First-principles data

Cu2Zn (Fm-3m) by r²SCAN => volume 12.1 Å³ per atom